DFT (r2SCAN) predicts that Bi2Te2SeS (space group P-1) (remark: doubtful: the gap is so narrow that the bands may be inverted) has an electron effective mass of 0.07 electron masses.
r2SCAN+rVV10 gives YAg (110) (Pm-3m)/SrV2O6 (101) (Pnma) (remark: this method failed a lab check: work of separation) a work of separation of 2.74 J/m².
DFT (r2SCAN) predicts that monoclinic CaGa4 (space group C2/m) has a mean Bader basin volume (Ca) of 14.9 Å³ and a mean Bader basin volume (Ga) of 21.1 Å³.
r2SCAN+rVV10 predicts that SrIn2SnBi2 (space group Pmc21) has a states at the Fermi level per eV per atom of its element (Bi 6p) of 0.19.
rev-vdW-DF2 predicts that cubic Ba2RuAlO6 (space group Fm-3m) (+4.5% shear strain between [110] and [001]) (remark: not the ground state) has a magnetic moment of 0.3 μB per atom.
hybrid DFT (HSE06) gives a (001)-oriented film of Ni4ZnO5 (about 7 Å thick ({110} on the underlying cubic axes), with Fe for the outermost Ni) (remark: doubtful) an electron affinity of 3.4 eV.
r2SCAN+rVV10 predicts that orthorhombic CsCuHgSe2 (space group Cmme) has a quadrupole coupling size (Cu) of 52.0 MHz, a highest NQR line (Cu) of 26.4 MHz, a field gradient Vzz (Se) of -9.66 ×10²¹ V/m² and a field gradient's asymmetry (Se) of 0.85.
r2SCAN+rVV10 with HSE06 band edges predicts that a CoSi (100) (P213) contact to ZnSe (110) (F-43m) (remark: this method failed a lab check: a barrier's change between two metals on one substrate) has an electron barrier of 1.06 eV and a hole barrier of 1.29 eV.
r2SCAN+rVV10 gives trigonal cadmium diarsenide (CdAs2) (space group P-3m1) a calculated band gap of 0.0 eV. Experimentally, CdAs2 (I4122) has a band gap of 1.0 eV (298 K).
DFT (r2SCAN) gives Rh6Zn5Ge (space group Cmmm) a mean Bader basin volume (Rh) of 16.0 Å³, a mean Bader basin volume (Zn) of 10.4 Å³ and a mean Bader basin volume (Ge) of 11.8 Å³.
hybrid DFT (HSE06) predicts that monoclinic K4H2ClBr (space group P2/m) (+3% biaxial strain in the (001) plane, other dimensions held) has a calculated smallest direct gap of 4.546 eV, an energy relative to the unstrained cell of 4.967 meV/atom and a mean in-plane stress, positive in tension of 0.860 GPa.
DFT (r2SCAN) predicts that orthorhombic ZrTa2NbB4 (space group Pmm2) has a volume of 12 Å³ per atom.
r2SCAN+U+rVV10 predicts that monoclinic CoPdBr4 (space group C2/c) has a field gradient Vzz (Co) of 8.26 ×10²¹ V/m², a field gradient's asymmetry (Co) of 0.17, a quadrupole coupling size (Co) of 83.9 MHz and a highest NQR line (Co) of 17.9 MHz.
DFT (r2SCAN) gives orthorhombic lithium ozonide (LiO3) (space group Imm2) a magnetic moment of 0.0 μB per atom.
DFT (r2SCAN) predicts that triclinic Pd4Cu5Sb (space group P-1) has a states at Fermi level with spin-orbit coupling of 0.29 per eV per atom.
DFT (r2SCAN) predicts that trigonal Mg3AgZn8 (space group P3m1) has a bulk modulus of 81 GPa.
r2SCAN+U predicts that a (20-1)-oriented surface of monoclinic Ba8V7O22 (space group C2/m) (terminated by 2 O (out of BaO2) over BaO, VO, Ba (out of BaO2) and O) has a surface energy of 1.0 J/m².
DFT (r2SCAN) predicts that Sc4SbPTe2 (space group P2/m) has a permittivity at 633 nm (ε1) of 6.0 and a permittivity at 633 nm (ε2) of 9.8.
DFT (r2SCAN) predicts that ZrPdAgAl (space group F-43m) has an elastic constant (C11) of 159 GPa, an elastic constant (C12) of 136 GPa and an elastic constant (C44) of 52.0 GPa.
r2SCAN+rVV10 predicts that monoclinic KScP2Se7 (space group C2) has a quadrupole coupling size (Sc) of 7.35 MHz, a highest NQR line (Sc) of 1.57 MHz, a field gradient Vzz (P) of 2.74 ×10²¹ V/m² and a field gradient's asymmetry (P) of 0.18.
DFT (r2SCAN) predicts that La2Pt3ZnAl4 (space group P-4m2) has an absorption of a small sphere in water (400 to 700 nm) of 25 μm²/μm³ and an absorption of a small sphere in water (700 to 1350 nm) of 5.3 μm²/μm³.
DFT (PBEsol) predicts that trigonal Mn2NiPt9 (space group P-3m1) (+1.6% biaxial strain in the (0001) plane) has a magnetic moment of 0.8 μB per atom.
DFT (r2SCAN) predicts that orthorhombic BaSrSiO4 (space group P212121) (at 600 K) has a lattice thermal conductivity (a) of 1.0 W/(m K), a lattice thermal conductivity (b) of 1.2 W/(m K) and a lattice thermal conductivity (c) of 0.97 W/(m K).
DFT (r2SCAN) predicts that tetragonal Ca2Ir4GeSi3 (space group P-4m2) has a states at Fermi level with spin-orbit coupling of 0.40 per eV per atom.